NbTe (P63/m) by r2SCAN => conventional cell volume (12 atoms) 367.9 Å³
Pd₅CuSn₂ (Pbam) by PBEsol => conventional cell volume 246.1 Å³, number of formula units Z 2
Sc₂S₂Te (Immm) by r2SCAN => conventional cell volume 252.6 Å³, number of atoms in the cell 10, volume per atom 25.26 Å³
Ta₃W₅ (Im3̄m) by optB86b-vdW => conventional cell volume (16 atoms) 264.5 Å³
HfPt₂Zn (P4/mmm) by LDA => conventional cell volume 61.94 Å³, number of atoms in the cell 4, volume per atom 15.49 Å³
TaNi₃ (Pm3̄m) by EAM (force field) => conventional cell volume (Z = 1) 47.43 Å³
K5Pb3AuI12 (Pm) by r2SCAN => conventional cell volume 1012 Å³, number of formula units Z 1
W2Ti4C5Si (P3m1) by r2SCAN => conventional cell volume 136.1 Å³, number of formula units Z 1